Formula, Symmetry, Case, Functional, Remark, Result
rhombohedral Rb3U3GeSe8, R-3m, -, r²SCAN+rVV10, -, Fermi-level DOS projected onto U 6d orbitals (per eV per U atom) 0.15; Fermi-level DOS projected onto U 5f orbitals (per eV per U atom) 1.00; Fermi-level DOS projected onto Ge 4s orbitals (per eV per Ge atom) 0.002; Fermi-level DOS projected onto Ge 4p orbitals (per eV per Ge atom) 0.005; Fermi-level DOS projected onto Se 4p orbitals (per eV per Se atom) 0.049
orthorhombic URhGe2, Immm, -, DFT (r2SCAN), -, total DOS at the Fermi energy calculated with SOC 0.70 per eV per atom
monoclinic Gd3Fe4CmO12, Pm, -, r²SCAN+U, -, effective electron mass in the c direction 3.1 mₑ; electron effective mass along the b axis 12 mₑ; m_e* along a 12 mₑ
tetragonal CO2, P42/mnm, initialized in the P41212 phase, evGW0@r²SCAN, -, computed E_g 11.00 eV
trigonal NaBa3Ta2O9, P-3m1, -, hybrid DFT (HSE06), -, E_form -2.77 eV per atom
ZrBe5, P6/mmm, -, DFT (r2SCAN), -, reflection dip wavelength λ_dip 500 nm; reflectivity at the dip 47 %
Au3TaSe2Te2, Cmm2, -, MS2, -, directional harmonic mean hole mass ⟨1/m_h*⟩⁻¹ 0.336 mₑ
monoclinic Ag2In2SeS3, C2, -, r²SCAN+SOC, "The undoped crystal's own electrons and holes change the coefficient by 10 μV/K or more up to 10¹⁹ per cm³ at 900 K, and the second set's often at heavier doping and lower temperature too. Those values hang on the gap, and on giving electrons and holes the same relaxation time. r2SCAN usually makes a gap too narrow. HSE06 gives these bands a gap of 1.36 eV", electrical conductivity per relaxation time σ/τ of the undoped material in its most conductive direction at 600 K 0.0036 ×10¹⁸ per Ω m s; electrical conductivity per relaxation time σ/τ of the undoped material in its most conductive direction at 900 K 0.075 ×10¹⁸ per Ω m s; undoped σ/τ along the second-best conducting axis at 600 K 0.0032 ×10¹⁸ per Ω m s; undoped σ/τ along the second-best conducting axis at 900 K 0.070 ×10¹⁸ per Ω m s; smallest eigenvalue of the σ/τ tensor at zero doping and 600 K 0.0029 ×10¹⁸ per Ω m s; smallest eigenvalue of the σ/τ tensor at zero doping and 900 K 0.064 ×10¹⁸ per Ω m s
tetragonal Ba2Mg4Zn3Al, P-4m2, -, DFT (r2SCAN), -, average Bader volume of Ba 30.3 Å^3; average Bader volume of Mg 11.1 Å^3; average Bader volume of Zn 40.6 Å^3; average Bader volume of Al 40.0 Å^3
rhombohedral CoFe2(PO4)3, R-3c, -, r²SCAN+U, -, density-of-states mass of conduction electrons 11 mₑ; effective conduction band density of states (300 K) 9.3e+20 cm^-3; spacing of the two lowest conduction bands in the spin channel of the CBM 0.13 eV; hole effective mass 4.1 mₑ; hole density-of-states effective mass 6.3 mₑ; valence band effective density of states N_v at room temperature 4e+20 cm^-3
Rb2CdSnSe4, I-42m, -, r²SCAN+rVV10, -, energy above the hull (EAH) 0.0 meV/atom; E_coh 3.17 eV per atom; crystal density 4.99 g/cm³; heat of formation with spin-orbit effects included -1.008 eV per atom
tetragonal Mg4ZnS5, I4/m, -, DFT (PBEsol), without LO-TO splitting, highest phonon wavenumber at q = 0 (without LO–TO splitting) 296 cm⁻¹
triclinic Be2AsP7, P1, -, DFT (r2SCAN), -, E_form -0.14 eV per atom
monoclinic La6As2P3Te, C2/m, -, optB88-vdW, -, computed E_g 0.00 eV
monoclinic CsVP2O7, P21/c, -, r²SCAN+U, -, energy above the hull (EAH) 0.0 meV/atom; crystal density 3.78 g/cm³
(001) monoclinic LuRu3O9 surface, P21/m, "2 O termination above 2 O and Ru2O, from the bulk band edges", DFT (r2SCAN), -, surface electron affinity 6.62 eV
cubic Rb6Mo2O9, Fm-3m, -, DFT (r2SCAN), -, E_form -2.06 eV per atom
TiTa3Re4, R-3m, -, DFT (r2SCAN), -, computed E_g 0.00 eV
tetragonal NbTiC2, P4/mmm, -, MACE-MPA-0 (machine-learned potential), -, atomic volume 10.8 Å³ per atom
6H-perovskite Ba3LuIr2O9, -, -, DFT (r2SCAN), -, ρ × λ (worst axis) 133 ×10⁻¹⁶ Ω m²; transport spin polarisation -61 %
Ca3In2Si3O12 garnet, -, In-on-Ca antisite (In_Ca), r²SCAN with HSE06 band edges, -, 0–0 transition energy for hole capture starting from charge state 0 4.38 eV; avg. phonon energy (h⁺ capture at q = 0) 58 meV; emission maximum assuming radiative hole capture by a center of charge 0 3.23 eV
tetragonal MgTiTa, P4/nmm, -, MS1, -, electronic DOS in a window of about ±0.4 eV centered on the Fermi energy 0.934 states/eV per atom
monoclinic AgHgCl4, P21/c, -, r²SCAN+rVV10, -, largest atom-resolved magnetic moment 0.37 Bohr magnetons; magnetic polarization J 0.00 T; ferromagnetic stabilization energy relative to the lowest competing magnetic order -16 meV per magnetic atom
Tl3NpF8, Pm-3m, -, DFT (r2SCAN), -, shortest Np–F distance 2.20 Å; shortest Tl–F distance 2.82 Å